Computed values

When Sn2SiGe5C2 (Cm) (+1% biaxial strain in the (001) plane) is calculated with DFT-LDA, the calculated band-gap energy is 0.0 eV.
When Ba2MgAg3Zn4 (P-4m2) is calculated with DFT (r2SCAN), the average Bader volume per Ba atom is 27.7 Å³, the average Bader volume per Mg atom is 10.0 Å³, the average Bader volume per Ag atom is 26.9 Å³ and the average Bader volume per Zn atom is 22.9 Å³.
When Na5AsO4Te (P4/nmm) is calculated with hybrid DFT (HSE06), the enthalpy of formation is -1.5 eV atom⁻¹.
We ran DFT (r2SCAN) on Li2PbTiO4 (Pmn2_1) and found that its electron DOS effective mass is 1.7 mₑ, its N_c at 300 K is 5.6e+19 cm⁻³, its energy of the next conduction band above the lowest one is 0.00 eV, its hole effective mass is 1.6 mₑ, its m_dh* is 6.6 mₑ and its effective density of states in the valence band at 300 K is 4.2e+20 cm⁻³.